Calculated properties

When Yb₂ScNbO₆ (Fm3̄m) is calculated with r2SCAN meta-GGA, the mean Bader basin volume (Yb) is 15.8 Å³, the mean Bader basin volume (Sc) is 7.6 Å³, the mean Bader basin volume (Nb) is 8.5 Å³ and the mean Bader basin volume (O) is 13.4 Å³.